DFT results

When NaY₂AgSe₄ (P2/m) (-3% [010] uniaxial strain) is calculated with r2SCAN0, the volume is 24.3 Å³ per atom.

We ran r2SCAN on ThSiH (Cmcm) and found that its field gradient Vzz (Th) is 6.60 ×10²¹ V/m², its field gradient's asymmetry (Th) is 0.02, its quadrupole coupling size (Th) is 496 MHz, its highest NQR line (Th) is 149 MHz, its field gradient Vzz (Si) is -2.90 ×10²¹ V/m² and its field gradient's asymmetry (Si) is 0.65.